Calculated properties

Within r²SCAN+rVV10, K$_2$Se$_3$V (P$\bar{1}$) is found to have an electron effective mass along a direction 25° from [1$\bar{1}$$\bar{1}$] of 3.7 m_0, an electron effective mass along a direction 14° from [11$\bar{1}$] of 5.6 m_0 and an electron effective mass along a direction 23° from [1$\bar{1}$1] of 29 m_0.
Au5Ga2SnPb (Cm) was studied in r²SCAN, where its V/N equals 20.8 Å3/atom.
CaGa$_2$In$_4$ (Cmmm) was studied in r²SCAN, where its unscreened free-electron (Drude) plasma energy equals 6.00 eV, its lowest bare plasma energy over all polarisations equals 5.87 eV, its lowest plasmon energy ħω_pl equals 11.65 eV, its negative of the ratio of the real to the imaginary part of the permittivity at 633 nm equals 0.81, its fraction of incident sunlight absorbed by an opaque specimen equals 23 % and its visible transmittance T$_{vis}$ at a film thickness of 10 nm equals 14 %.
Te-site F in Be$_3$Te$_4$Zn (P$\bar{4}$3m) was studied in r²SCAN with HSE06 band edges, where its zero-phonon transition energy for electron capture by the q = 0 defect equals 1.71 eV, its Franck–Condon shift for electron capture at charge 0 equals 1.36 eV, its mean phonon energy E$_{ph}$ for capture of an electron by the 0 charge state equals 16 meV, its lower limit on the Huang–Rhys factor for electron capture by a center of charge 0 equals 85.8 and its classical energy barrier to non-radiative electron capture by the defect in charge state 0 equals 0.02 eV.
Within r²SCAN, Fe3Ni3Pt2 (Pmmm) (remark: metallic, and in good metals electrons carry most of the heat) is found to have a ratio of bulk modulus to shear modulus of 2.23, a longitudinal sound velocity of 5.22 km s⁻¹, a sound velocity v$_T$ (shear mode) of 2.77 km s⁻¹, a mean sound velocity v$_m$ of 3.09 km s⁻¹, a Debye temperature (Θ$_D$) of 397 K and a glass limit of κ$_{lat}$ of 1.1 W/m-K.
Within r²SCAN, MnNbPd$_2$ (P4/mmm) is found to have an interband ε$_2$ averaged over 800–2500 nm of 26.
Zr-site Nb neighboring Zr-site Si in m-O$_2$Zr was studied in r²SCAN (remark: some electrons of Si_Zr(-2) may be the host's own), where its E$_b$ for $\mathrm{Nb_{Zr}}$′ + $\mathrm{Si_{Zr}}$′′ ⇌ ($\mathrm{Nb_{Zr}}$–$\mathrm{Si_{Zr}}$)′′′ (energy released on pairing) equals -0.14 eV.
Within r²SCAN+rVV10, cubic NaF(100)/cubic PtP$_2$(110) is found to have a work of separation of 0.281 J/m², a smallest cross-interface atomic separation of 2.26 angstrom and a dipole-induced potential shift at the interface of -1.37 eV.
As$_3$Bi$_3$La$_8$ (C2) was studied in r²SCAN+rVV10, where its average partial charge on lanthanum by Bader partitioning equals 1.28 e, its average partial charge on bismuth by Bader partitioning equals -1.61 e and its average partial charge on arsenic by Bader partitioning equals -1.80 e.
a-Al$_{27.5}$Hf$_{12.4}$O$_{48.1}$N$_{12}$ was studied in r²SCAN+rVV10 (remark: a learned potential made the glass), where its harmonic specific heat at 100 K equals 0.145 J g⁻¹ K⁻¹, its harmonic specific heat at 150 K equals 0.238 J g⁻¹ K⁻¹, its harmonic specific heat at 200 K equals 0.320 J g⁻¹ K⁻¹, its harmonic specific heat at 250 K equals 0.386 J g⁻¹ K⁻¹, its harmonic specific heat at room temperature equals 0.437 J g⁻¹ K⁻¹ and its harmonic specific heat at 400 K equals 0.506 J g⁻¹ K⁻¹.
Within r²SCAN, Fe$_3$MnZr$_2$ (P6$_3$/mmc) is found to have an unscreened free-electron (Drude) plasma energy of 2.54 eV, a lowest bare plasma energy over all polarisations of 2.47 eV, a lowest plasmon energy ħω_pl of 9.24 eV, a fraction of incident sunlight absorbed by an opaque specimen of 41 %, a visible transmittance T$_{vis}$ at a film thickness of 10 nm of 17 % and a hyperbolic bandwidth of 0.00 eV.
BiCd$_4$ (P$\bar{3}$m1) was studied in PET-OMat-S (machine-learned potential) (remark: without LO-TO splitting), where its ω$_{max}$(Γ) equals 127 cm^-1.